Simulation summary

| formula | theory | remark | refractive index at a wavelength of 1550 nm |
|---|---|---|---|
| amorphous Sb31As19Se50 | r2SCAN with HSE06's shift | a learned potential made the glass | 3.470 |
| As26Ge8Se66 glass | r2SCAN with HSE06's shift | a learned potential made the glass | 2.687 |
| Ge41S59 glass | r2SCAN with HSE06's shift | a learned potential made the glass | 2.498 |
| Si25Ge18Sb8Se49 glass | r2SCAN with HSE06's shift | a learned potential made the glass | 2.886 |
| amorphous Sb36Te39Se25 | r2SCAN with HSE06's shift | a learned potential made the glass | 4.328 |
| Ge30S39Se31 glass | r2SCAN with HSE06's shift | a learned potential made the glass | 2.204 |
| As9Se91 glass | r2SCAN with HSE06's shift | a learned potential made the glass | 2.638 |
| amorphous As29Se44Te27 | r2SCAN with HSE06's shift | a learned potential made the glass | 3.335 |